When CaZnAl3 (I-4m2) is calculated with r2SCAN, the NN Al–Al separation is 2.56 Å, the Zn–Al nearest-neighbor distance is 2.62 Å and the Ca–Al nearest-neighbor distance is 3.25 Å.
We ran r2SCAN+U on Fe2Mn3Li5O10 (P-1, #2) and found that its Mn–O nearest-neighbor distance is 1.89 Å, its Fe–O nearest-neighbor distance is 1.93 Å and its Li–O nearest-neighbor distance is 2.02 Å.
When zirconium tungstate (Pmn2_1, #31) is calculated with r2SCAN, the W–O nearest-neighbor distance is 1.71 Å and the Zr–O nearest-neighbor distance is 2.04 Å.
When CaMg2Ag4Zn (R-3m) is calculated with r2SCAN, the Ag–Zn nearest-neighbor distance is 2.60 Å, the Mg–Ag nearest-neighbor distance is 2.76 Å and the Ca–Ag nearest-neighbor distance is 3.16 Å.